- C₂NbW₂ (space group R3̄m, rhombohedral): r²SCAN compression modulus 326 GPa